Calculated properties

Q: What does DFT (r2SCAN) give for WNb2CaSe6 in P-62m?
A: The unit-cell volume is 234.0 Å³ and the number of formula units Z is 1.

Task: estimate the r2SCAN-L result for RhTiGe in P-62m.
Answer: unit-cell volume (Z = 3) 137.5 Å³ and volume per atom 15.27 Å³